intermetallic V2Pt3 (#139) was studied in r²SCAN, where its cell volume V equals 142.6 Å³ and its number of formula units Z equals 2.
Within MACE-MPA-0 (machine-learned potential), SrGa2As2 (P21/c) is found to have a cell volume V (20 atoms) of 499.3 Å³ and a volume per atom of 24.96 Å³.
Within r²SCAN, LiNi2OsO6 (lithium nickel osmium oxide) (#31) is found to have a cell volume V (Z = 2) of 199.8 Å³.
Within GGA-PBEsol, Al2GeO2 (#139) is found to have a unit cell volume of 133.8 Å³ and a number of formula units Z of 2.
Within PET-OMat-S (machine-learned potential), BaAl2SnO6 (barium aluminum tin oxide) (#155) is found to have a unit cell volume (hexagonal axes, 30 atoms) of 344.8 Å³ and a volume per atom of 11.49 Å³.
Within GGA-PBEsol, Al2GaB2N5 (#160) is found to have a volume of the conventional unit cell (hexagonal axes) of 263.8 Å³ and a number of atoms in the cell of 30.
Al3Co4Si4 (I-43m) was studied in r²SCAN, where its volume of the unit cell equals 305.6 Å³ and its number of formula units Z equals 2.
Nb4CO2N (#123) was studied in r²SCAN, where its unit cell volume equals 185.2 Å³ and its number of atoms in the cell equals 16.
Within GGA-PBEsol, Sn4SiGe3 (P3m1) is found to have a unit cell volume of 224.6 Å³ and a number of formula units Z of 1.
CsBe2I5 (cesium beryllium iodide) (#157) was studied in r²SCAN, where its unit cell volume equals 306.9 Å³ and its number of atoms in the cell equals 8.
KNa2BiBr6 (potassium sodium bismuth bromide) (#146) was studied in r²SCAN, where its unit cell volume (hexagonal axes, Z = 3) equals 1017 Å³.
In2Ga2PAs3 (R3m) was studied in optB86b-vdW, where its unit-cell volume (hexagonal axes) equals 608.4 Å³, its number of formula units Z equals 3 and its volume per atom equals 25.35 Å³.
Within r²SCAN, intermetallic W2In (#164) is found to have a unit cell volume of 51.51 Å³ and a number of atoms in the cell of 3.
Within r²SCAN, Ba4LaO4 (barium lanthanum oxide) (#87) is found to have a volume of the conventional unit cell (18 atoms) of 419.2 Å³.
Within GGA-PBE, NaLi3I4 (sodium lithium iodide) (#221) is found to have a conventional cell volume of 235.5 Å³ and a number of formula units Z of 1.
CuZrSiP (#129) was studied in GGA-PBEsol, where its unit cell volume (8 atoms) equals 118.8 Å³.
SrCa3Pd4P4 (strontium calcium palladium phosphide) (#25) was studied in MACE-MPA-0 (machine-learned potential), where its volume of the conventional unit cell (12 atoms) equals 245.9 Å³.
PtMoS4 (platinum molybdenum sulfide) (#149) was studied in r²SCAN+rVV10, where its cell volume equals 1338 Å³ and its number of atoms in the cell equals 72.
NiTi2N2 (nickel titanium nitride) (#139) was studied in r²SCAN, where its conventional cell volume (Z = 2) equals 99.90 Å³ and its volume per atom equals 9.990 Å³.
Within HSE, IrCo2Al3 (Cmmm) is found to have a conventional cell volume (Z = 2) of 143.4 Å³.
Ge2S3 (Cc) was studied in r²SCAN+rVV10, where its conventional cell volume equals 510.6 Å³, its number of atoms in the cell equals 20 and its volume per atom equals 25.53 Å³.
Mo6Cu7 (R-3m) was studied in EAM (force field), where its unit cell volume (hexagonal axes, 39 atoms) equals 545.5 Å³.
Within TPSS, L10 PdPt is found to have a unit cell volume of 30.14 Å³ and a number of formula units Z of 1.
Within SCAN+rVV10, intermetallic PtCu2Al (#123) is found to have a volume of the unit cell of 50.43 Å³ and a number of formula units Z of 1.